DFT-HSE06 run on hexagonal SnIn (P6̄m2, hexagonal) finished: conventional cell volume (Z = 1) = 54.16 Å³
rev-vdW-DF2 run on orthorhombic PdNO₂F₆ (Cmmm, orthorhombic) finished: cell volume (Z = 2) = 252.3 Å³
r2SCAN+U run on MgMn5Cr(PO4)6 (P1) finished: cell volume (Z = 1) = 449.2 Å³
DFT (LDA) run on B2 AuMg (Pm3̄m, cubic) finished: volume of the unit cell (Z = 1) = 33.44 Å³